Calculated properties

At the r²SCAN+rVV10 level, Zr4Co2In5 (P2/m, monoclinic) shows a volume of the conventional unit cell (Z = 1) of 220.4 Å³ and a volume per atom of 20.04 Å³.
According to r²SCAN+rVV10, Mg2RuB6 (Pbam, orthorhombic) has a volume of the conventional unit cell of 334.1 Å³ and a number of formula units Z of 4.
According to N12, Cs3RbPd2H4 (Amm2, orthorhombic) has a volume of the conventional unit cell of 528.5 Å³ and a number of formula units Z of 2.
According to DFT-r2SCAN, Mg15Hf48InN16 (Fmm2) has a volume of the conventional unit cell (320 atoms) of 5680 Å³ and a volume per atom of 17.75 Å³.
At the DFT-r2SCAN level, Ti3Pt4Bi2Sb2 (I-42m, tetragonal) shows a volume of the conventional unit cell (22 atoms) of 486.2 Å³.
At the DFT-PBEsol level, spinel CoRh2O4 shows a volume of the conventional unit cell (56 atoms) of 600.9 Å³.
At the DFT-r2SCAN level, Sr2PdCu3 (P6/mmm, hexagonal) shows a volume of the conventional unit cell of 267.0 Å³ and a number of formula units Z of 2.
At the DFT-HSE06 level, Hf3TiTa4Cr4 (P2/m, monoclinic) shows a volume of the conventional unit cell of 200.0 Å³, a number of formula units Z of 1 and a volume per atom of 16.66 Å³.
According to DFT-r2SCAN, HfTi3O8 (C2/m, monoclinic) has a volume of the conventional unit cell (24 atoms) of 262.2 Å³.
According to DFT-PBEsol, ScNi2Al (P63/mmc, hexagonal) has a volume of the conventional unit cell (Z = 2) of 113.1 Å³.
At the r²SCAN+rVV10 level, C13H10BrNO2 (P-1) shows a volume of the conventional unit cell (54 atoms) of 549.2 Å³ and a volume per atom of 10.17 Å³.
At the SevenNet-0 (machine-learned potential) level, U4Co3PtSn2 (Amm2) shows a volume of the conventional unit cell (20 atoms) of 386.0 Å³.
At the DFT-PBE level, TiVOs2 (Fm-3m, cubic) shows a volume of the conventional unit cell (Z = 4) of 228.2 Å³.
According to PET-OMat-S (machine-learned potential), Ba2Mo3O8 (C2/m, monoclinic) has a volume of the conventional unit cell of 424.5 Å³ and a number of formula units Z of 2.
At the PBEsol0 level, In6AlAs6Sb (R3m) shows a volume of the conventional unit cell (hexagonal axes) of 1159 Å³ and a number of formula units Z of 3.
At the r²SCAN+U level, BaMo2O4 (P2/c) shows a volume of the conventional unit cell of 217.0 Å³, a number of atoms in the cell of 14 and a volume per atom of 15.50 Å³.
At the DFT-PBE level, diamond cubic Si (Fd-3m, cubic) shows a volume of the conventional unit cell (8 atoms) of 163.5 Å³ and a volume per atom of 20.44 Å³.
According to DFT-r2SCAN, GaNb3N6 (R3, rhombohedral) has a volume of the conventional unit cell (hexagonal axes) of 341.4 Å³ and a number of formula units Z of 3.
At the DFT-PBEsol level, Ba3V2O8 (C2/m, monoclinic) (remark: doubtful: it relaxed to a cell whose proportions differ from the given one's by over 8%) shows a volume of the conventional unit cell (Z = 2) of 402.1 Å³.
According to DFT (LDA), CuNiGaAl (P4mm, tetragonal) has a volume of the conventional unit cell of 47.89 Å³ and a number of formula units Z of 1.
At the SCAN level, Lu3O4I (P4/mmm, tetragonal) shows a volume of the conventional unit cell of 135.0 Å³, a number of formula units Z of 1 and a volume per atom of 16.88 Å³.
According to DFT-r2SCAN, Gd2Cu3 (I4/mmm, tetragonal) has a volume of the conventional unit cell (10 atoms) of 191.1 Å³.
According to DFT-PBEsol, ZrTa3Si3Ge (Pm, monoclinic) has a volume of the conventional unit cell (Z = 1) of 126.7 Å³.
At the r²SCAN+rVV10 level, As2TeSe2 (P21/c, monoclinic) shows a volume of the conventional unit cell (Z = 4) of 556.2 Å³.